We ran HSE on Au2Hf3 [I4/mmm, #139] and found that its computed energy band gap is 0.00 eV.